Crystal, Space group, Method, Result
Ta4Mo intermetallic, R-3m, SCAN+rVV10, "cell volume V (hexagonal axes, 15 atoms) 255.2 Å³; volume per atom 17.01 Å³"
LaRhGa4, Pmma, r²SCAN, cell volume V 226.7 Å³; number of formula units Z 2